First-principles data

[SevenNet-0 (machine-learned potential)] PbS in P21/m: unit cell volume (8 atoms) = 255.2 Å³
[r²SCAN+rVV10] Cu3AlP2 in Pna21, #33: unit cell volume (24 atoms) = 361.2 Å³, volume per atom = 15.05 Å³
[SevenNet-0 (machine-learned potential)] BaSrMnWO6 in F-43m, #216: unit cell volume (40 atoms) = 563.6 Å³
[PET-OMAD-S (machine-learned potential)] TaNb2C3 in P-62c, #190: unit cell volume = 143.6 Å³, number of atoms in the cell = 12
[PBEsol] Rb8Pt2AsP3 in Cm, #8: unit cell volume = 1041 Å³, number of formula units Z = 2
[r2SCAN] KAsSe2 in Cc, #9: unit cell volume = 1025 Å³, number of atoms in the cell = 32
[r2SCAN] Cu5In in P-62m: unit cell volume = 78.15 Å³, number of formula units Z = 1
[r2SCAN] Sn2GeMo3O12 in Pnma, #62: unit cell volume = 1256 Å³, number of atoms in the cell = 72, volume per atom = 17.45 Å³